DFT results

r2SCAN+rVV10 run on CaHAsO4·H2O in Pbcn finished: layer electron affinity = 3.07 eV, layer thickness between outermost nuclei = 6.58 Å, layer spacing in the crystal = 7.88 Å, shortest contact between layers = 1.82 Å
PBEsol+SOC run on Ni4Cu3 in R3 finished: magnetic moment = 0.2 μB per atom
r2SCAN + spin-orbit coupling run on CaCo4O8 in C2/m finished: magnetic anisotropy constant = 0.080 MJ/m³, magnetic anisotropy energy = 0.037 meV per magnetic atom
r2SCAN with HSE06 band edges run on Li7TaO6 in R3, titanium substituting for tantalum finished: zero phonon line (electron capture at charge 0) = 4.28 eV, relaxation energy (electron capture at charge 0) = 1.39 eV, mean phonon energy (electron capture at charge 0) = 68 meV, lower bound on the Huang Rhys factor (electron capture at charge 0) = 20.3, classical barrier to nonradiative capture (electron capture at charge 0) = 1.51 eV, emission peak if radiative (electron capture at charge 0) = 2.89 eV
HSE06 run on Rb2CaCe2S6 in C2/m finished: calculated band gap = 2.5 eV
HSE06 run on Si, V_Si-mediated Al_Si diffusion, q = 0, unpaired electrons: 1 (remark: this method missed its lab check) finished: migration barrier (in all three dimensions) = 1.64 eV
PBEsol run on Cd4Zn3S5Te2 in R3m (remark: without LO-TO splitting) finished: highest zone-center phonon = 319 cm⁻¹
r2SCAN run on Ca3Ce2ZrN6 in C2/m (remark: without LO-TO splitting) finished: highest zone-center phonon = 548 cm⁻¹
r2SCAN run on BaNi2Ge2 (001) in I4/mmm finished: adsorption energy of H by r2SCAN = -0.02 eV, adsorption energy of S by r2SCAN = -2.01 eV, adsorption energy of H less that of S by r2SCAN = 1.99 eV
PET-OMat-S (machine-learned potential) run on Sr2IrRuFe2Si4 in C222 finished: volume = 18 Å³ per atom
r2SCAN+D3(BJ) run on Sr2NbO4 in I4/mmm, at 5 GPa finished: volume = 14 Å³ per atom
r2SCAN run on La6Ge3S14 in P3 finished: bulk modulus = 64 GPa
r2SCAN run on ordered Ba0.375Sr0.375Ca0.25 in Immm finished: mean Bader basin volume (Ba) = 50.3 Å³, mean Bader basin volume (Sr) = 56.5 Å³, mean Bader basin volume (Ca) = 67.3 Å³
r2SCAN with HSE06 band edges run on Li5AlO4 in Pbca, Mg on Al's site (remark: further charges may be stable) finished: transition level above valence band (0/-1) = 2.17 eV, transition level below conduction band (0/-1) = 4.46 eV
r2SCAN run on Ti4GeC2As in P-6m2 finished: states at the Fermi level per eV per atom of its element (Ti 3d) = 0.57, states at the Fermi level per eV per atom of its element (Ge 4s) = 0.008, states at the Fermi level per eV per atom of its element (Ge 4p) = 0.12, states at the Fermi level per eV per atom of its element (C 2p) = 0.027, states at the Fermi level per eV per atom of its element (As 4s) = 0.004, states at the Fermi level per eV per atom of its element (As 4p) = 0.24
r2SCAN+rVV10 with HSE06 band edges run on tetragonal AlInP2 (100) [zincblende (110)]/trigonal Sm2O2S (0001) heterointerface (remark: 4f levels left out) finished: valence offset (film less substrate) = 1.93 eV, conduction offset (film less substrate) = 0.19 eV